Computed values

Mg2Rh5SiP2 (P4/mbm)
functional: r²SCAN
hull distance: 94 meV/atom
E_coh per atom: 4.94 eV/atom
density of states at the Fermi level: 0.30 per eV per atom
unrenormalized Sommerfeld coefficient γ0: 7.2 mJ/(mol K²)
crystallographic density Dx: 7.68 g/cc

Eu1 N3 Np1 (#74)
functional: r²SCAN
hull distance: 67 meV/atom
E_coh per atom: 5.42 eV/atom
density of states at the Fermi level: 1.16 per eV per atom
unrenormalized Sommerfeld coefficient γ0: 13.65 mJ/(mol K²)
crystallographic density Dx: 10.03 g/cc
DFT+SOC formation energy: -1.311 eV/atom

vanadium diselenide (VSe2) (#64), two-dimensional structure, number of layers: 1
functional: PBEsol+DMFT
Sommerfeld parameter γ: 17.172 mJ/(mol K²)

Ca2PdNiZn (Imm2), at 20 GPa
functional: PBEsol+DMFT
Sommerfeld parameter γ: 4.950 mJ/(mol K²)

Ge1 Ir4 Si3 Y2 (#115)
functional: r²SCAN
hull distance: 21 meV/atom
E_coh per atom: 6.53 eV/atom
density of states at the Fermi level: 0.42 per eV per atom
unrenormalized Sommerfeld coefficient γ0: 9.8 mJ/(mol K²)
crystallographic density Dx: 10.89 g/cc
DFT+SOC formation energy: -1.061 eV/atom

Cr3 Ga1 (#223)
functional: PBEsol+DMFT
Sommerfeld parameter γ: 8.096 mJ/(mol K²)

Cu1 Pd1 Pt1 Se4 (#74)
functional: r²SCAN
hull distance: 26 meV/atom
E_coh per atom: 3.74 eV/atom
density of states at the Fermi level: 0.47 per eV per atom
unrenormalized Sommerfeld coefficient γ0: 7.70 mJ/(mol K²)
crystallographic density Dx: 7.88 g/cc
DFT+SOC formation energy: -0.335 eV/atom

TaNbP (Pnma)
functional: r²SCAN
hull distance: 57 meV/atom
E_coh per atom: 6.74 eV/atom
density of states at the Fermi level: 0.50 per eV per atom
unrenormalized Sommerfeld coefficient γ0: 3.54 mJ/(mol K²)
crystallographic density Dx: 10.69 g/cc
DFT+SOC formation energy: -0.820 eV/atom